Computed values

1. Ba2P2O5 (space group #123), on the lattice of Ba2V2O5: r2SCAN-L density of states within about 0.2 eV of the Fermi level 0.111 states/eV per atom
2. Zr2N2S (space group P63/mmc): strained cells' stresses (r2SCAN) longitudinal modulus, as AMSET was given it 274 GPa
3. BiLaOTe2 (space group #129): r2SCAN+rVV10 bulk over shear modulus 3.13, longitudinal sound speed 3.31 km/s, transverse sound speed 1.57 km/s, mean sound speed 1.76 km/s, Debye temperature 171 K, minimum lattice thermal conductivity 0.38 W/(m K)
4. Ca2YBiO6 (space group R3): DFT-r2SCAN mean on site force constant (Ca) 131 N/m, mean on site force constant (Y) 240 N/m, mean on site force constant (Bi) 467 N/m, mean on site force constant (O) 158 N/m
5. Mn2TaAl (space group Fm-3m): DFT-r2SCAN log moment slope with log volume 1.61, hydrostatic bulk modulus 115 GPa
6. In2PbTe (space group I-42d): r2SCAN+rVV10 free path beyond which half of the heat is carried at 300 K by the Boltzmann equation in r2SCAN 13.9 nm, share of the heat-carrying phonons' scattering that is by four-phonon collisions at 300 K by the Boltzmann equation in r2SCAN 33.9 %
7. amorphous In9As29Sb10Se52: r2SCAN+rVV10 (remark: a learned potential made the glass; its conductivities tend to be high) Cahill-Pohl minimum thermal conductivity at 300 K 0.29 W/(m K), Cahill-Pohl minimum thermal conductivity at high temperature 0.29 W/(m K), longitudinal speed of sound 2.36 km/s, transverse speed of sound 1.27 km/s
8. K2Sn2S5 (space group C2/c), on the r2SCAN+rVV10 structure: G0W0 from r2SCAN calculated least direct gap 3.04 eV
9. half-Heusler titanium cobalt antimonide (space group #216), valence-band holes: HSE06 with spin–orbit coupling highest power factor over relaxation time (300 K) 22 ×10¹⁰ W/(m K² s), highest power factor over relaxation time (600 K) 66 ×10¹⁰ W/(m K² s), highest power factor over relaxation time (900 K) 110 ×10¹⁰ W/(m K² s)
10. NaHf4Cu2Si4As2Se2Cl (space group I4/mmm): r2SCAN+rVV10 (remark: with spin-orbit coupling) energy above competing phases 41 meV/atom
11. brannerite Ti2UO6: r2SCAN+U shifted to the HSE06 gap calculated onset above band gap 0.33 eV, onset of direct absorption at 10 per μm 5.10 eV, direct absorption at 589 nm 0.00 per μm, efficiency of an ideal solar cell 0.5 μm thick by direct absorption 9.7 %
12. Al(111)/HfSi(210): r2SCAN+rVV10 work of separation 2.20 J/m², work of adhesion (at most twice the metal's surface energy) 2.06 J/m², contact angle 0 degrees, spacing 2.04 Å
13. Ga2LuLaO6 (space group #73): DFT-r2SCAN formation energy -2.96 eV/atom
14. bismuth silicon oxide (space group #197): DFT-r2SCAN r2SCAN gap without the coupling 3.19 eV; vs lab value: band gap = 3.25 eV (sillenite, single crystal)
15. HgNaBr3 (space group #2): r2SCAN+rVV10 shifted to the HSE06 gap refractive index at long wavelengths 1.96, electronic permittivity 3.83, refractive index at 589 nm 2.04, birefringence at long wavelengths 0.226, birefringence at 589 nm 0.270, Abbe number 15
16. C10H12Ag2N2O6S8 (space group #14): r2SCAN+rVV10 energy above hull 465 meV/atom, cohesive energy 4.12 eV/atom, density 2.43 g/cm³
17. Pd6TiTe (space group #123): DFT-r2SCAN electrons per atom (filled shells, Ti 3d) 2.6, band centre from the Fermi level (filled shells, Ti 3d) -2.66 eV, electrons per atom (filled shells, Pd 4d) 9.3, band centre from the Fermi level (filled shells, Pd 4d) -2.96 eV, electrons per atom (filled shells, Te 5s) 1.8, band centre from the Fermi level (filled shells, Te 5s) -12.30 eV
18. Sn3AgSr4 (space group #25): DFT-r2SCAN (remark: metallic, and in good metals electrons carry most of the heat) bulk over shear modulus 1.79, longitudinal sound speed 3.43 km/s, transverse sound speed 1.94 km/s, mean sound speed 2.15 km/s, Debye temperature 197 K, minimum lattice thermal conductivity 0.38 W/(m K)
19. orthorhombic lanthanum scandate (space group #62), neutral La vacancy defect, La-rich: DFT-r2SCAN unrelaxed formation energy 15.12 eV, change of net moment 1 μB
20. PdNiV (space group #44): DFT-r2SCAN elastic constant (C44) 125 GPa, elastic constant (C55) 64.5 GPa, elastic constant (C66) 130 GPa
21. Al2Zn2Ti3 (space group #65): DFT-r2SCAN shear modulus 79.7 GPa, Young's modulus 195 GPa, Poisson ratio 0.23, density 5.01 g/cm³, hydrostatic bulk modulus 118 GPa, universal anisotropy index 0.32
22. Ga3NiCa3 (space group #12): DFT-r2SCAN interband ε2 (0.5 eV) 52, interband ε2 (0.75 eV) 30, interband ε2 (1 eV) 24, interband ε2 (1.25 eV) 22, interband ε2 (1.5 eV) 23, interband ε2 (2 eV) 14
23. LiCsTeBr6 (space group #149): G0W0+BSE binding energy of the lowest direct exciton 1.171 eV, energy of the lowest bright exciton 3.629 eV, refractive index at 589 nm with excitons 2.032
24. ZnMnBaP (space group #129): r2SCAN+rVV10 permittivity at 633 nm (ε1) 0.49, permittivity at 633 nm (ε2) 8.3